First-principles data

Compound, Space group, Case, Theory, Remark, Result
LaVF6, Fm-3m, -, r2SCAN+U, -, number of electrons in occupied 2p states per F atom 5.5; centroid of the occupied F 2p PDOS (E_VBM = 0) -4.60 eV
trigonal Br1 Ga1 Hg1 S1, P3m1, -, r2SCAN+rVV10, -, ΔEf -0.59 eV/atom
tetragonal F8 K2 Pa1 Tl1, I-4m2, -, r²SCAN, -, mean Bader charge on potassium atoms 0.91 e; mean Bader charge on thallium atoms 0.91 e; mean Bader charge on protactinium atoms 3.28 e; mean Bader charge on fluorine atoms -0.75 e
monoclinic Se3 Si1 Y1, P21/c, -, HSE06, -, calculated Eg (direct) 2.82 eV; calculated energy gap including spin-orbit interaction 2.71 eV
trigonal Mn1 O6 Sn1 Te1, P321, -, r2SCAN+U, -, maximum phonon wavenumber 774 cm⁻¹; average phonon wavenumber 384 cm⁻¹; first-moment Debye temperature 736 K; largest phonon band gap 16 cm⁻¹; ZPVE 71.4 meV atom⁻¹; mass-specific isochoric heat capacity at 298 K 0.417 kJ/(kg K)
triclinic B6 O16 Si2 Sr3, P-1, electrons as charge carriers, HSE06 + spin-orbit coupling, -, peak thermoelectric power factor per relaxation time at room temperature 3.0 ×10¹⁰ W/(m K² s); peak thermoelectric power factor per relaxation time at 600 K 8.2 ×10¹⁰ W/(m K² s); peak thermoelectric power factor per relaxation time at 900 K 14 ×10¹⁰ W/(m K² s)
tetragonal Au1 Hf4 Ir1, P4/mmm, uniaxial strain ε = +3% along [001], HSE06, doubtful, strain energy Es 5.707 meV atom⁻¹
orthorhombic Al1 Ge1 Sc1, Cmcm, "(001) slab, terminated by a half-occupied layer of Al, with ScGe beneath", r²SCAN, -, E_vac − EF 4.13 eV
triclinic Ag2 Ba1 S1 Sn1 Te3, P1, -, r2SCAN+rVV10, -, bandgap pressure coefficient αP -77.2 meV/GPa; calculated band-gap deformation potential dE_g/d ln V 2.31 eV; calculated logarithmic volume derivative of the minimum direct bandgap 2.31 eV; bulk modulus of elasticity 29.9 GPa
CoNi4Cu3, Cmm2, -, PBEsol, -, net magnetization 0.41 μ_B/atom
cubic In1 Sb1 Ti6, Pm-3, -, r²SCAN, -, closest Ti–Ti contact distance 2.62 Å; shortest Ti–In distance 2.94 Å; shortest Ti–Sb distance 2.95 Å
Pt2Co7Ni, P3m1, at 20 GPa, PBEsol, -, net magnetization 1.26 μ_B/atom
HfP2O7, Pnnm, -, r²SCAN, -, CBM effective mass 0.86 mₑ
monoclinic Mg3 O4 V1, P2/c, -, r2SCAN+U, -, net magnetization 0.00 μ_B/atom
triclinic In1 P2 Se6 Tl1, P-1, -, PBE, it relaxed far from the starting structure, ΔEf -0.29 eV/atom
orthorhombic F6 Ge1 Zr1, Cmme, -, r2SCAN+rVV10, -, electron effective mass me* along the b direction 4.4 mₑ; a-axis electron effective mass 7.0 mₑ; electron mass parallel to the c-axis 14 mₑ